Simulation summary

Ta4CuNa7Sb4O24 in P-4 by DFT-r2SCAN → lattice mismatch strain on Si(001) (best symmetry-preserving match) 0.2 %, smallest commensurate supercell area on Si(001) with at most 2% strain 59 Å², lattice mismatch strain with Si(001) for the best simple match that retains symmetry 0.2 %, lattice mismatch strain with Si(001) at the best simple match 0.2 %